First-principles data

Q: What does r2SCAN+U give for Fe2Na14O9 (P-1, triclinic)?
A: The Vzz(Fe) is 19.1 ×10²¹ V/m² and the EFG asymmetry (Fe) is 0.01.

Task: estimate the r²SCAN result for InPtRh2B (P4/mmm, tetragonal).
Answer: Vzz(Rh) 2.93 ×10²¹ V/m², Vzz(In) -1.97 ×10²¹ V/m², EFG asymmetry (In) 0.00, In quadrupolar coupling constant CQ (absolute value) 36.8 MHz and position of the highest-frequency peak in the indium NQR spectrum 6.14 MHz

Q: What does r²SCAN give for Zn2Au8Ca (C2/m, monoclinic)?
A: The Vzz(Ca) is -1.43 ×10²¹ V/m², the EFG asymmetry (Ca) is 0.69, the Ca quadrupolar coupling constant CQ (absolute value) is 1.41 MHz, the position of the highest-frequency peak in the calcium NQR spectrum is 0.286 MHz, the Vzz(Zn) is 2.68 ×10²¹ V/m² and the EFG asymmetry (Zn) is 0.55.

Q: What does r2SCAN+rVV10 give for RbSnSbI6 (P312)?
A: The Vzz(Rb) is -0.45 ×10²¹ V/m², the EFG asymmetry (Rb) is 0.00, the Rb quadrupolar coupling constant CQ (absolute value) is 1.44 MHz, the position of the highest-frequency peak in the rubidium NQR spectrum is 0.722 MHz, the Vzz(Sn) is -0.155 ×10²¹ V/m² and the EFG asymmetry (Sn) is 0.00.

Task: estimate the r2SCAN+rVV10 result for SnBaSb (P4/nmm, tetragonal).
Answer: Vzz(Sb) 22.4 ×10²¹ V/m², EFG asymmetry (Sb) 0.00, Sb quadrupolar coupling constant CQ (absolute value) 294 MHz and position of the highest-frequency peak in the antimony NQR spectrum 88.2 MHz

Q: What does r²SCAN give for Ga3In8Ag2 (Cmmm, orthorhombic)?
A: The Vzz(Ag) is 1.14 ×10²¹ V/m² and the EFG asymmetry (Ag) is 0.74.

Q: What does r²SCAN give for K2UTe3O12 (R-3m)?
A: The Vzz(K) is 0.15 ×10²¹ V/m², the EFG asymmetry (K) is 0.00, the K quadrupolar coupling constant CQ (absolute value) is 0.223 MHz, the position of the highest-frequency peak in the potassium NQR spectrum is 0.112 MHz, the Vzz(Te) is -11.2 ×10²¹ V/m² and the EFG asymmetry (Te) is 0.44.

Task: estimate the r²SCAN result for MgBiO2F (P21/m, monoclinic).
Answer: Vzz(Bi) -61.9 ×10²¹ V/m², EFG asymmetry (Bi) 0.02, Bi quadrupolar coupling constant CQ (absolute value) 632 MHz, position of the highest-frequency peak in the bismuth NQR spectrum 105 MHz, Vzz(Mg) 0.88 ×10²¹ V/m² and EFG asymmetry (Mg) 0.57

Q: What does r²SCAN give for ScPS (P4/nmm)?
A: The Vzz(Sc) is 1.82 ×10²¹ V/m², the EFG asymmetry (Sc) is 0.00, the Sc quadrupolar coupling constant CQ (absolute value) is 9.66 MHz, the position of the highest-frequency peak in the scandium NQR spectrum is 2.07 MHz, the Vzz(P) is -12.4 ×10²¹ V/m² and the EFG asymmetry (P) is 0.00.

Task: estimate the r²SCAN result for ordered Ga0.5Al0.5N (Pmc21, orthorhombic).
Answer: Vzz(Ga) 1.03 ×10²¹ V/m², EFG asymmetry (Ga) 0.77, Ga quadrupolar coupling constant CQ (absolute value) 4.28 MHz, position of the highest-frequency peak in the gallium NQR spectrum 2.34 MHz, Vzz(Al) 0.33 ×10²¹ V/m² and EFG asymmetry (Al) 0.65

Task: estimate the r²SCAN result for Pd4AgAu4 (I4/mmm).
Answer: Vzz(Ag) 0.69 ×10²¹ V/m² and EFG asymmetry (Ag) 0.00

Task: estimate the r²SCAN result for ZnPdSr3 (P21/m, monoclinic).
Answer: Vzz(Pd) 4.91 ×10²¹ V/m², EFG asymmetry (Pd) 0.88, Pd quadrupolar coupling constant CQ (absolute value) 78.3 MHz, position of the highest-frequency peak in the palladium NQR spectrum 21.1 MHz, Vzz(Zn) -4.08 ×10²¹ V/m² and EFG asymmetry (Zn) 0.04